First-principles data

According to PBEsol, dilithium cyanamide (space group I4/mmm) (-3% (001) biaxial strain) has a hole conductivity effective mass (directional harmonic mean) of 1.069 mₑ, a G<sub>H</sub> of 15.34 GPa, an E<sub>VRH</sub> of 42.39 GPa, a second-order elastic constant C<sub>11</sub> of 68.65 GPa and a second-order elastic constant C<sub>12</sub> of 40.12 GPa.
According to LDA, lead(II) titanate (space group P4mm) (pressurized to 4 GPa) has a hole conductivity effective mass (directional harmonic mean) of 0.427 mₑ.